First-principles data

r²SCAN+D4 run on P4Se5 (Pna2_1, #33) finished: unit cell volume = 971.6 Å³, number of formula units Z = 4
r²SCAN+U run on CaAgMo2O8 (P2_1, #4) finished: unit cell volume = 309.6 Å³, number of formula units Z = 2, volume per atom = 12.90 Å³
SOGGA run on In2Al5As4Sb3 (R3m, #160) finished: unit-cell volume (hexagonal axes, 42 atoms) = 1124 Å³, volume per atom = 26.76 Å³
PBEsol run on TaNb2P3 (Immm, #71) finished: unit cell volume (Z = 2) = 191.8 Å³
PBEsol run on SiGe (R-3m, #166) finished: conventional cell volume (hexagonal axes, 12 atoms) = 255.6 Å³, volume per atom = 21.30 Å³
HSEsol run on HgBeTe2 (I-42d, #122) finished: unit cell volume = 433.8 Å³, number of atoms in the cell = 16
MACE-MPA-0+D3(BJ) (machine-learned potential) run on Sc2InAlO6 (R3, #146) finished: volume of the unit cell (hexagonal axes) = 334.4 Å³, number of formula units Z = 3, volume per atom = 11.15 Å³
r2SCAN run on Au2Sn3 (P63/mmc) finished: unit cell volume (10 atoms) = 243.3 Å³
PBE run on SnHf3O8 (P3m1, #156) finished: unit cell volume = 357.5 Å³, number of atoms in the cell = 12
PBE run on RuIrNiSi6 (I4mm, #107) finished: cell volume = 265.2 Å³, number of atoms in the cell = 18
LDA run on In3AlAs3Sb (R3m, #160) finished: cell volume (hexagonal axes) = 666.1 Å³, number of formula units Z = 3
r²SCAN+U run on Rh2Mo3O12 (R-3, #148) finished: conventional cell volume (hexagonal axes, 102 atoms) = 1715 Å³
PBEsol run on Al5Sb4Bi (R3m, #160) finished: volume of the conventional unit cell (hexagonal axes, Z = 3) = 895.1 Å³, volume per atom = 29.84 Å³
vdW-DF-cx run on defect chalcopyrite HgAl2Se4 finished: unit cell volume = 355.6 Å³, number of atoms in the cell = 14
HSE06 run on NaHgF3 (R3c, #161) finished: volume of the unit cell (hexagonal axes) = 455.6 Å³, number of atoms in the cell = 30
PBE+D3(BJ) run on Cu4OS (P-43m, #215) finished: unit-cell volume = 96.76 Å³, number of atoms in the cell = 6
r²SCAN+rVV10 run on Ca7Ge2S6 (R-3m) finished: unit cell volume (hexagonal axes) = 2066 Å³, number of formula units Z = 6
PET-MAD-S 1.6 (machine-learned potential) run on Al5Ga3N8 (C222, #21) finished: unit cell volume (32 atoms) = 277.1 Å³, volume per atom = 8.660 Å³
r2SCAN run on Ir3Rh3Al8 (Pm, #6) finished: cell volume V = 205.9 Å³, number of atoms in the cell = 14, volume per atom = 14.70 Å³
r2SCAN run on La4O5 (P-3m1) finished: unit-cell volume = 176.0 Å³, number of formula units Z = 1, volume per atom = 19.56 Å³
LAK run on Mg3ZnSe4 (P4/mmm, #123) finished: unit-cell volume (8 atoms) = 164.0 Å³
r2SCAN run on cubic lithium bismuthide finished: volume of the conventional unit cell (Z = 4) = 301.0 Å³
r2SCAN run on MoN (R-3m) finished: unit cell volume (hexagonal axes, 42 atoms) = 421.3 Å³
r2SCAN run on ZrGe (zirconium monogermanide) (Cmcm, #63) finished: cell volume V (8 atoms) = 150.2 Å³
r2SCAN run on Tl3Hf4Zr2N4 (P-6m2, #187) finished: volume of the unit cell (13 atoms) = 211.2 Å³
PBE run on CsTi2CP (P4mm, #99) finished: unit-cell volume = 125.7 Å³, number of formula units Z = 1
PBE0 run on KTP-type potassium titanyl arsenate finished: unit-cell volume (64 atoms) = 935.0 Å³, volume per atom = 14.61 Å³
vdW-DF3-opt1 run on MoPd3 (P6_3/mmc, #194) finished: cell volume (8 atoms) = 118.2 Å³, volume per atom = 14.78 Å³
LDA run on NaC (P-62m) finished: volume of the conventional unit cell (12 atoms) = 181.3 Å³
r2SCAN run on ScRe2O6 (P4_2/mnm, #136) finished: unit-cell volume = 204.7 Å³, number of atoms in the cell = 18
MACE-MPA-0 (machine-learned potential) run on NaLiCdO2 (P3m1) finished: unit-cell volume = 64.74 Å³, number of atoms in the cell = 5, volume per atom = 12.95 Å³
PBEsol run on NbW (Pm-3m, #221) finished: volume of the unit cell = 32.97 Å³, number of formula units Z = 1